Simulation summary

Task: estimate the r²SCAN+rVV10 result for ordered Ta1.5Nb0.5Se in P4mm.
Answer: unscreened intraband plasma energy 2.87 eV, smallest principal Drude plasma energy ħω_p 2.09 eV, lowest plasmon frequency 21.73 eV, negative of the ratio of the real to the imaginary part of the permittivity at 633 nm 0.12, α_s (opaque sample) 45 % and luminous transmittance of a 10 nm thick film 30 %